Computed values

| Formula | Symmetry | Method | Volume V after geometry optimisation with a machine-learned force field [A^3/atom] | Formation energy ΔE_f with structures relaxed and evaluated by a machine-learned interatomic potential [eV/atom] | ML-potential decomposition energy (negative if stable, all structures relaxed with the same potential) [meV atom⁻¹] |
|---|---|---|---|---|---|
| trigonal Ti2TaVN6 | P-3, #147 | the learned potential PET-OMATPES, at its own relaxed structure and not DFT's | 13.12 | -1.240 | 141 |
| monoclinic LaAlZrO5 | C2/c, #15 | the learned potential PET-MAD, at its own relaxed structure and not DFT's | 13.65 | -3.613 | 61 |